Computed values

Compound  Symmetry  Case  Method  Remark  Result
Ni2Pd9AgTe2  P4/mmm, #123  double counting: fixed, bands: pbesol, kelvin: 600  PBEsol+DMFT at 600 K with a fixed double counting, paramagnetic  -  PM-state E_gap (DMFT) 0.0 eV; largest dynamically screened local magnetic moment along a single axis in the paramagnetic phase (DMFT) 0.75 μB; maximum instantaneous local moment along a single axis (DMFT) 1.06 μB
FeAsP  P21/c, #14  -  r2SCAN + SOC  The undoped crystal's own electrons and holes change the coefficient by 10 μV/K or more up to 10¹⁹ per cm³ at 600 K and up to 10²⁰ at 900 K, and the second set's often at heavier doping and lower temperature too. Those values, of which some even have their sign reversed, hang on the gap, and on giving electrons and holes the same relaxation time. r2SCAN usually makes a gap too narrow  S (undoped, highest-σ direction, 300 K) -231 μV K⁻¹; S (undoped, highest-σ direction, 600 K) -226 μV K⁻¹; S (undoped, highest-σ direction, 900 K) -219 μV K⁻¹; thermopower S at room temperature (undoped, direction of second-highest electrical conductivity) -573 μV K⁻¹; thermopower S at 600 K (undoped, direction of second-highest electrical conductivity) -386 μV K⁻¹; thermopower S at 900 K (undoped, direction of second-highest electrical conductivity) -292 μV K⁻¹
Ga0.933Ir0.067As  F-43m, #216  randomly substituted solid solution  r2SCAN  -  ΔH_mix 36.1 meV atom⁻¹; Ω (regular solution model) 1.160 eV per shared site; volumetric mass density 5.61 g/cc; volume expansion relative to Vegard's rule 0.2 %
lanthanum tantalate (LaTaO4)  I41/a, #88  (001)-oriented surface, thickness t = 11.5 Å  N12-SX  -  surface EA 1.8 eV
Cs2Tl2Te2Se  C2/m, #12  -  r2SCAN+rVV10  -  DOS at EF 0.078 per eV per atom
NaGaO2  Pna21  Na vacancy, in the growth that favours it most  r2SCAN with HSE06 band edges  further charges may be stable  formation energy in the +2 charge state with the Fermi level at the valence band maximum 2.38 eV; formation energy in the 0 charge state with the Fermi level at the valence band maximum 1.99 eV; formation energy in the -1 charge state with the Fermi level at the valence band maximum 3.75 eV
Hf2TiInC  P4/mmm, #123  -  r2SCAN  -  Re εr at 633 nm wavelength 15; imaginary part of the dielectric function at 633 nm 12
fergusonite neodymium niobate  -  T = 300 K  r2SCAN  -  frequency at 50% cumulative lattice thermal conductivity for 100 nm grains 86 cm^-1; frequency at 90% cumulative lattice thermal conductivity for 100 nm grains 358 cm^-1
YSiO  R-3m, #166  -  r2SCAN  -  first-neighbor distance r(Y–O) 2.25 Å; Si–Si nearest-neighbor distance 2.39 Å
TmNiC2  Amm2, #38  (111)-oriented surface, outermost layer C, subsurface C and Tm and, on the other side, outermost layer Ni, subsurface Tm  r2SCAN  -  average surface formation energy 1.60 J m-2; mean surface stress (fxx + fyy)/2 (tension positive) 0.7 N/m
Ni2AgCuIn2  P3m1, #156  biaxially strained by -3% in the (11-20) plane, cell otherwise fixed  r2SCAN  -  min. optical phonon freq. at Γ (imag. as negative) 86.28 cm^-1
ScMg2Au3  P-3m1, #164  -  r2SCAN  -  volumetric mass density 10.45 g/cc; decomposition energy ΔEd (compound minus competing phases) 8 meV atom⁻¹; E_coh 3.67 eV/atom; electronic DOS g(EF) 0.42 per eV per atom
U2Mo3Ge4  P21/c, #14  -  r2SCAN  -  first-neighbor distance r(Mo–Ge) 2.57 Å; first-neighbor distance r(U–Ge) 2.88 Å
FeNiGe  P21/m, #11  -  r2SCAN  -  calculated band gap Eg 0.0 eV
Ge4SeS3  P-1, #2  (001)-oriented surface  r2SCAN+D4  -  surface ionisation energy 5.1 eV
CaGa2O4  Cmcm  -  DSH  -  calculated minimum direct energy gap 5.632 eV
IrSiSe  P21/c, #14  (100)-oriented surface, outermost layer Se, subsurface Ir, from the bulk band edges  r2SCAN  -  surface EA 4.4 eV
Ta3Ir5  Amm2, #38  -  HSE06  -  min. optical phonon freq. at Γ (imag. as negative) 83.74 cm^-1
RbGdS2  R-3m  -  r2SCAN+rVV10  -  ΘCW -11 K
Pt2Se3  R-3m, #166  (0001) biaxial strain, ε = -2%  rev-vdW-DF2  -  atomic volume 20 Å^3/atom
TlGa3Cl8  C2/m, #12  -  r2SCAN+rVV10  -  formation energy relative to the convex hull 44 meV atom⁻¹; E_coh 3.12 eV/atom; volumetric mass density 3.31 g/cc; E_form (SOC) -1.271 eV/atom
Tb2OsB6  Pbam, #55  -  r2SCAN  -  single-crystal elastic constant C44 198 GPa; single-crystal elastic constant C55 204 GPa; single-crystal elastic constant C66 213 GPa
a-Si50Te50  -  -  r2SCAN+rVV10  a learned potential made the glass; this method failed its lab check; its conductivities tend to be low  AF thermal conductivity at room temperature 0.145 W/m·K; thermal diffusivity at room temperature 0.124 mm²/s
Ba2ZnF6  P21/c  -  r2SCAN  -  formation energy relative to the convex hull 41 meV atom⁻¹; E_coh 4.83 eV/atom; volumetric mass density 4.91 g/cc